HSE06+SOC gives YB₂C₂ [P4/mbm, no. 127] a ni at 300 K of 3.5e+21 cm⁻³, a ni at 600 K of 3.5e+21 cm⁻³ and a ni at 900 K of 3.6e+21 cm⁻³.
r²SCAN+SOC predicts that Hg2CdS3 [Cmc21] (remark: The undoped crystal's own electrons and holes change the coefficient by 10 μV/K or more up to 10¹⁸ per cm³ at 600 K and up to 10¹⁹ at 900 K, and the second set's often at heavier doping and lower temperature too. Those values, of which some even have their sign reversed, hang on the gap, and on giving electrons and holes the same relaxation time. r2SCAN usually makes a gap too narrow. HSE06 gives these bands a gap of 1.02 eV) has a ni at 300 K of 9.6e+14 cm⁻³, a ni at 600 K of 2e+17 cm⁻³ and a ni at 900 K of 1.7e+18 cm⁻³.
r²SCAN+SOC predicts that CrBa₃N₃ [P6₃/m, no. 176] (remark: The undoped crystal's own electrons and holes change the coefficient by 10 μV/K or more up to 10²⁰ per cm³ at 300 K, up to 10²¹ at 600 K and up to 10²¹ at 900 K, and the second set's often at heavier doping and lower temperature too. Those values, of which some even have their sign reversed, hang on the overlap, and on giving electrons and holes the same relaxation time. r2SCAN can close a real gap. HSE06 gives these bands no gap) has a ni at 300 K of 1.4e+20 cm⁻³, a ni at 600 K of 2.2e+20 cm⁻³ and a ni at 900 K of 3.1e+20 cm⁻³.
r²SCAN+SOC gives Sb₂Se₃ [C2/m, no. 12] (remark: The undoped crystal's own electrons and holes change the coefficient by 10 μV/K or more up to 10¹⁸ per cm³ at 600 K and up to 10¹⁹ at 900 K, and the second set's often at heavier doping and lower temperature too. Those values, of which some even have their sign reversed, hang on the gap, and on giving electrons and holes the same relaxation time. r2SCAN usually makes a gap too narrow. HSE06 gives these bands a gap of 0.75 eV) a ni at 300 K of 2.5e+14 cm⁻³, a ni at 600 K of 2.6e+17 cm⁻³ and a ni at 900 K of 4.1e+18 cm⁻³.